DFT results

[r2SCAN+rVV10] cotunnite-type barium bromide chloride: K0 = 22 GPa